Computed values

compound  space group  functional  result
monoclinic ScTe₂  C2/m  r2SCAN  unit-cell volume (Z = 4) 372.6 Å³
tetragonal C₂HfTa  P4/mmm  r2SCAN  unit-cell volume (4 atoms) 46.86 Å³; volume per atom 11.71 Å³